When Rb2MnCrS4 (#70) is calculated with r2SCAN+rVV10, the phonon entropy Sph(50 K) is 48.0 J/(mol K), the phonon entropy Sph(100 K) is 116.8 J/(mol K), the phonon entropy Sph(200 K) is 217.6 J/(mol K), the phonon entropy Sph(298 K) is 287.2 J/(mol K), the phonon entropy Sph(600 K) is 420.0 J/(mol K) and the phonon entropy Sph(1000 K) is 520.8 J/(mol K).
We ran r2SCAN+rVV10 on amorphous Al31Ta26Hf23La20 oxide (remark: a learned potential made the glass) and found that its vibrational entropy at 300 K is 2.36 k_B per atom and its zero-point energy is 72.4 meV atom⁻¹.